Calculated properties

Zr2NbC [C2/m] by DFT (r2SCAN) => density 6.86 g cm⁻³, decomposition energy (negative if stable) 199 meV atom⁻¹, cohesive energy Ec 6.71 eV per atom, total DOS at the Fermi energy 0.69 per eV per atom
LaGeSi [Imma] by DFT (r2SCAN) => density 5.79 g cm⁻³, decomposition energy (negative if stable) 17 meV atom⁻¹, cohesive energy Ec 4.88 eV per atom, total DOS at the Fermi energy 0.47 per eV per atom
triclinic Fe2B2O5 [P-1] by r²SCAN+U => density 3.88 g cm⁻³, decomposition energy (negative if stable) 8 meV atom⁻¹
α-quartz BeF2 by rev-vdW-DF2 => density 2.34 g cm⁻³, decomposition energy (negative if stable) -1833 meV atom⁻¹ [lab value: BeF2 (amorphous): density 1.986 g/cm³ (298 K)]
monoclinic Au7Pd3Ni [Cm] by DFT (PBEsol) => density 16.87 g cm⁻³, decomposition energy (negative if stable) 40 meV atom⁻¹, total DOS at the Fermi energy 0.55 per eV per atom
monoclinic Ga2V4BC [Pm] by DFT (r2SCAN) => density 6.304 g cm⁻³, average nearest-neighbour interatomic distance 2.192 Å, average bond length from C to its 6 closest atoms 2.020 Å, average bond length from B to its 6 closest atoms 2.061 Å
Fe0.65P0.18Sc0.11C0.06 metallic glass by DFT (r2SCAN) (remark: a learned potential made the glass) => density 6.205 g cm⁻³, energy of formation ΔEf -0.186 eV per atom
tetragonal AlNi6Te2 [I4mm] by DFT (r2SCAN) => density 8.17 g cm⁻³, decomposition energy (negative if stable) 53 meV atom⁻¹, cohesive energy Ec 4.26 eV per atom, total DOS at the Fermi energy 0.52 per eV per atom
cubic antiperovskite Mg3AsN by DFT (r2SCAN) => density 3.60 g cm⁻³, decomposition energy (negative if stable) -32 meV atom⁻¹
rhombohedral InScSe2 [R3m] by r²SCAN+rVV10 => density 5.26 g cm⁻³, cohesive energy Ec 4.42 eV per atom
a-SnZnInOx (Sn:Zn:In = 75:15:10) by r²SCAN+rVV10 (remark: a learned potential made the glass) => density 6.590 g cm⁻³, Young modulus 124.961 GPa, average cation CN 5.690, mean bond length 2.070 Å, energy of formation ΔEf -1.733 eV per atom
monoclinic WTiN3 [C2/m] by DFT (r2SCAN) => density 9.12 g cm⁻³, cohesive energy Ec 6.41 eV per atom, total DOS at the Fermi energy 0.17 per eV per atom
Pr3Th5As8 [R-3m] by r²SCAN+rVV10 => density 8.31 g cm⁻³, decomposition energy (negative if stable) 2 meV atom⁻¹, total DOS at the Fermi energy 0.38 per eV per atom
monoclinic Cd2AgTlSe4 [Cm] by DFT (r2SCAN) => density 6.09 g cm⁻³, decomposition energy (negative if stable) 20 meV atom⁻¹, cohesive energy Ec 2.64 eV per atom
Be4TeO7 [F-43m] by DFT (r2SCAN) => density 4.20 g cm⁻³, cohesive energy Ec 5.47 eV per atom [lab value: density 4.2 g/cm³ (cubic, powder, measured density)]
amorphous Ni60Hf31Ta9 by DFT (r2SCAN) (remark: a learned potential made the glass) => density 12.277 g cm⁻³, energy of formation ΔEf -0.332 eV per atom